According to DFT (r2SCAN), tetragonal La2ZnTi2O8 (P-4m2) (300 K) has a median v_g (heat carriers, lowest-κ direction) of 2.2 km s⁻¹ and a median relaxation time of heat-carrying phonons along the lowest-κ direction of 24 ps.